Calculated properties

compound & symmetry & method & result \\
\hline
triclinic Li$_3$Ni$_2$Fe$_2$O$_8$ & P-1 & r2SCAN+U & volume of the unit cell 139.7 Å³; number of formula units Z 1 \\
DyMgIn & P-62m & DFT-r2SCAN & volume of the unit cell (Z = 3) 226.6 Å³; volume per atom 25.18 Å³ \\
trigonal Cs$_2$LiRhCl$_6$ & P-3m1 & r2SCAN+D3(BJ)+SOC & volume of the unit cell 263.5 Å³; number of atoms in the cell 10; volume per atom 26.35 Å³ \\
monoclinic CsRb$_3$Au$_2$HCl & Pm & HISS & volume of the unit cell (8 atoms) 315.6 Å³ \\
orthorhombic Sr$_2$Ta$_2$O$_7$ & Cmc2$_1$ & DFT-r2SCAN & volume of the unit cell (Z = 4) 616.0 Å³ \\
rhombohedral CsSn$_2$SbS$_4$ & R-3m & r2SCAN+rVV10 & volume of the unit cell (hexagonal axes, 24 atoms) 642.0 Å³ \\
cubic LiOsGe$_2$O$_6$ & Fm-3m & DFT-PBEsol & volume of the unit cell 437.2 Å³; number of atoms in the cell 40; volume per atom 10.93 Å³ \\
wurtzite CdS & P6$_3$mc & DFT-PBE & volume of the unit cell (4 atoms) 106.2 Å³ \\
monoclinic YCrNbO$_6$ & Pc & r2SCAN+U & volume of the unit cell (Z = 8) 810.7 Å³ \\
tetragonal MgSeO$_4$ & I-4 & DFT-r2SCAN & volume of the unit cell (Z = 2) 222.1 Å³ \\
cubic Mg$_4$Ni$_4$GeSb$_3$ & P-43m & r2SCAN+rVV10 & volume of the unit cell (12 atoms) 211.0 Å³; volume per atom 17.58 Å³ \\
cubic Sc$_2$O$_3$ & - & DFT-HSE06 & volume of the unit cell (Z = 16) 948.8 Å³ \\
orthorhombic La$_2$NiO$_3$F$_2$ & Cccm & r2SCAN+U & volume of the unit cell (32 atoms) 425.6 Å³; volume per atom 13.30 Å³ \\
triclinic Cu$_2$MgV$_2$O$_8$ & P-1 & r2SCAN+U & volume of the unit cell (13 atoms) 155.9 Å³ \\
trigonal ZnGeN$_2$ & P3m1 & DFT-r2SCAN & volume of the unit cell 46.12 Å³; number of atoms in the cell 4 \\
monoclinic Ti$_2$Ni$_3$ & C2/m & DFT-r2SCAN & volume of the unit cell 125.2 Å³; number of atoms in the cell 10; volume per atom 12.53 Å³ \\
KHg4In2 & I4/mmm & DFT-r2SCAN & volume of the unit cell (14 atoms) 384.0 Å³; volume per atom 27.43 Å³ \\
tetragonal LaPtGeSi$_2$ & P4/nmm & DFT-r2SCAN & volume of the unit cell 190.4 Å³; number of formula units Z 2; volume per atom 19.04 Å³ \\
tetragonal ScAlN$_2$ & P4/nmm & DFT-PBEsol & volume of the unit cell 79.20 Å³; number of formula units Z 2; volume per atom 9.900 Å³ \\
orthorhombic Sc$_2$CrMo$_2$O$_{12}$ & Fmm2 & r2SCAN+rVV10 & volume of the unit cell 948.6 Å³; number of formula units Z 4; volume per atom 13.95 Å³ \\
Na2AuHgSbTe & P-6m2 & r2SCAN+rVV10 & volume of the unit cell 161.9 Å³; number of atoms in the cell 6; volume per atom 26.99 Å³ \\
monoclinic C$_{17}$H$_{16}$O$_2$ & P2$_1$ & r2SCAN+rVV10 & volume of the unit cell 615.3 Å³; number of formula units Z 2 \\
trigonal BaSi$_2$ & - & DFT-HSE06 & volume of the unit cell 75.79 Å³; number of formula units Z 1; volume per atom 25.26 Å³ \\
orthorhombic BiPS$_4$ & Ibca & rVV10 & volume of the unit cell (96 atoms) 2348 Å³ \\
tetragonal Y$_3$Si$_2$ & P4/mbm & DFT-r2SCAN & volume of the unit cell 238.6 Å³; number of atoms in the cell 10; volume per atom 23.86 Å³ \\
cubic MgI$_2$ & Fd-3m & r2SCAN+rVV10 & volume of the unit cell 1641 Å³; number of atoms in the cell 48 \\
tetragonal Ni$_5$Pd$_4$ & I4/mmm & DFT-r2SCAN & volume of the unit cell (18 atoms) 227.7 Å³ \\
tetragonal Mg$_8$Cu$_2$AlZn & P422 & DFT-HSE06 & volume of the unit cell (Z = 1) 232.6 Å³; volume per atom 19.38 Å³ \\
monoclinic Na$_2$UV$_2$O$_6$ & C2/m & r2SCAN+U & volume of the unit cell 285.1 Å³; number of formula units Z 2 \\
monoclinic PtTa$_2$S$_4$Se$_2$ & C2/m & DFT (LDA) & volume of the unit cell (Z = 2) 337.6 Å³ \\
hexagonal Mn$_2$Fe$_3$Ge & P6$_3$/mmc & DFT-r2SCAN & volume of the unit cell 158.9 Å³; number of formula units Z 2 \\
tetragonal BaCdPt$_2$Al & I-4m2 & OFR2 & volume of the unit cell 220.5 Å³; number of atoms in the cell 10 \\